DFT results

LaBiSe₃ (P2₁/m) was studied in r²SCAN+rVV10, where its computed dE_g^dir/d ln V equals -1.18 eV and its bulk modulus of elasticity equals 54.1 GPa.

GaAs (P4₂/mnm) was studied in r²SCAN+rVV10, where its computed dE_g^dir/d ln V equals -7.80 eV and its bulk modulus of elasticity equals 68.4 GPa. In experiments on GaAs (zincblende, F-43m), the bulk modulus is 74.8 GPa.

TlMgPO4·6H2O (Pmn21) was studied in r²SCAN+rVV10, where its computed dE_g^dir/d ln V equals -5.81 eV and its bulk modulus of elasticity equals 50.6 GPa.

Within r²SCAN+rVV10, HfZr₂S₆ (C2/m) is found to have a computed dE_g^dir/d ln V of 3.65 eV and a bulk modulus of elasticity of 29.3 GPa.